Formula; Space group; Theory; Calculated band gap Eg [eV]
AuInCl4; C2/c, #15; HSE; 2.54